Computed values

orthorhombic Bi1 Fe2 O8 Sb1 [#44]
functional: r2SCAN+U
unit-cell volume: 278.6 Å³
number of formula units Z: 2
volume per atom: 11.61 Å³

Hf4Au2Zn [Cmmm]
functional: DFT (r2SCAN)
unit-cell volume (Z = 2): 266.1 Å³
volume per atom: 19.01 Å³

orthorhombic Ag1 Co1 In1 Pd1 [#47]
functional: HISS
unit-cell volume (Z = 1): 65.90 Å³
volume per atom: 16.47 Å³

rhombohedral Mg1 Mo1 O12 P3 Ti1 [#161]
functional: r2SCAN+U
unit-cell volume (hexagonal axes): 1349 Å³
number of formula units Z: 6